Computed values

| crystal | space group | system | theory | remark | result | experimental value |
|---|---|---|---|---|---|---|
| Sr4GeP4 | P-43n | - | r2SCAN+rVV10 and r2SCAN | signs depend on the cell's orientation | piezoelectric stress coefficient (e14) 0.07 C/m² | - |
| VO(SO4)·6H2O | P-1 | - | r2SCAN+U+rVV10 | - | elastic constant (C44) 10.7 GPa; elastic constant (C55) 13.5 GPa; elastic constant (C66) 21.2 GPa; elastic constant (C14) -2.9 GPa; elastic constant (C15) -3.8 GPa; elastic constant (C16) 5.1 GPa | - |
| Sr4Al2Ge2BiAs | Pm | - | WC | - | density of states within about 0.2 eV of the Fermi level 0.248 states/eV per atom | - |
| AgAu2InSn2 | P-4m2 | - | SevenNet-0 (machine-learned potential) | - | shear modulus (Hill average) 2.57 GPa; Young's modulus (Hill average) 7.59 GPa; elastic constant C11 65.12 GPa; elastic constant C12 53.57 GPa; elastic constant C13 54.74 GPa; elastic constant C33 65.51 GPa | - |
| wurtzite BeO | P63mc | - | PET-OMAD, harmonic, on a structure that the potential relaxed and DFT didn't | without LO-TO splitting | highest zone-center phonon 863 cm⁻¹ | highest zone-centre phonon = 1097 cm⁻¹ (bromellite, Raman) |
| Sr2Rh3IrGe4 | P-4m2 | - | r²SCAN | - | mean interband ε2 from 800 to 2500 nm 19 | - |
| LiCd2InSe4 | I-42m | (001)-plane biaxial strain: +1.5% | PBEsol | - | hole mass (harmonic mean over directions) 0.329 m_e; energy relative to the unstrained cell 1.313 meV/atom; mean in-plane stress, positive in tension 0.526 GPa | - |
| Tl2PdSe2 | Pbam | - | r2SCAN+rVV10 | - | shear modulus 11.1 GPa; Young's modulus 30.6 GPa; Poisson ratio 0.38; density 8.82 g/cm³; hydrostatic bulk modulus 41.6 GPa; universal anisotropy index 2.0 | - |
| CdInSbTe | R3m | temperature: 300 | Boltzmann equation in r2SCAN | - | mean lattice thermal conductivity at 300 K by the Boltzmann equation in r2SCAN 6.00 W/(m K); lattice thermal conductivity in its worst direction at 300 K by the Boltzmann equation in r2SCAN 5.87 W/(m K); ratio of the best direction's lattice thermal conductivity to the worst's at 300 K by the Boltzmann equation in r2SCAN 1.03; mean width of the phonons, as a share of their frequency, in r2SCAN at 300 K 1.6 %; share of the lattice thermal conductivity that is tunnelling between modes at 300 K by the Boltzmann equation in r2SCAN 0.97 % | - |
| amorphous Ni0.55Zr0.26N0.1W0.09 | - | - | r²SCAN | a learned potential made the glass | density 9.03 g/cm³ | - |
| W2C | P-31m | -0.8% uniaxial strain along [0001] | HSE12s | - | calculated band gap 0.00 eV | unstrained W2C (hexagonal): band gap = 0 eV (a metal, no gap) |
| rhombohedral B13C2 (01-12)/orthorhombic CaTiO3 (010) | - | - | r2SCAN+rVV10 with HSE06 band edges | this method failed a lab check: a barrier's change between two metals on one substrate | electron barrier 0.18 eV; hole barrier 3.75 eV | - |
| Y5Sb4Te | Immm | - | r2SCAN+rVV10 | - | mean Bader charge (Y) 1.73 e; mean Bader charge (Sb) -1.80 e; mean Bader charge (Te) -1.45 e | - |
| Co3PtSi8 | Pm-3m | - | PET-OMat-S (machine-learned potential) | - | bulk modulus 165 GPa | - |
| Rh3Sn | Pm-3m | - | SevenNet-0 (machine-learned potential) | - | shear modulus (Hill average) 50.88 GPa; Young's modulus (Hill average) 140.6 GPa; elastic constant C11 238.4 GPa; elastic constant C12 178.3 GPa; elastic constant C44 72.41 GPa; Poisson's ratio (Hill average) 0.382 | - |
| Sr2OIBr | C2/m | - | r2SCAN+rVV10 | - | field gradient Vzz (O) -1.71 ×10²¹ V/m²; field gradient's asymmetry (O) 0.06; quadrupole coupling size (O) 1.06 MHz; highest NQR line (O) 0.317 MHz; field gradient Vzz (I) -2.35 ×10²¹ V/m²; field gradient's asymmetry (I) 0.63 | - |
| ZrAu6Zn | C2/m | - | r²SCAN | - | nearest neighbours (Au–Zn) 2.74 Å; nearest neighbours (Zr–Au) 2.86 Å | - |
| InGaS3 | Cmc21 | antisite S on the Ga sublattice (S_Ga), at the chemical potential limit most favorable to the defect | r2SCAN+rVV10 with HSE06 band edges | - | formation energy with Fermi level at valence band top (charge +3) -0.41 eV; formation energy with Fermi level at valence band top (charge +2) 0.28 eV; formation energy with Fermi level at valence band top (charge +1) 0.59 eV; formation energy with Fermi level at valence band top (charge 0) 1.65 eV; formation energy with Fermi level at valence band top (charge -1) 3.09 eV; formation energy with Fermi level at valence band top (charge -2) 6.17 eV | - |
| Zr3Ni20B6 | Fm-3m | - | r²SCAN | - | rms displacement along one axis at 0 K (Zr) 0.034 Å; rms displacement along one axis at 0 K (Ni) 0.039 Å; rms displacement along one axis at 0 K (B) 0.059 Å | - |
| Ga2HfBr4Cl2 | C2/m | - | r2SCAN+rVV10 | - | electron mass (along b) 0.67 m_e; electron mass (at 8° from the normal to the bc plane) 1.2 m_e; electron mass (at 8° from c) 2.8 m_e | - |
| BaAg2GeSe4 | I222 | - | r2SCAN with spin–orbit coupling | - | valence spin splitting 1 meV; valence spin splitting coefficient α 0.06 eV Å; conduction spin splitting 1 meV; conduction spin splitting coefficient α 0.06 eV Å | - |
| Na2PbHfTe4 | P2/m | - | r2SCAN with spin–orbit coupling | - | valence spin splitting 0.00 meV; valence spin splitting coefficient α 0.00 eV Å; conduction spin splitting 0.00 meV; conduction spin splitting coefficient α 0.00 eV Å | - |
| CaSb2F12 | P-1 | free-standing 2D crystal, 2-layer | r2SCAN+D3(BJ) | - | cleavage energy 0.24 J/m² | - |
| RbCeAuTe3 | Cmcm | - | r2SCAN+rVV10 | - | volume 33.5 Å³ per atom | - |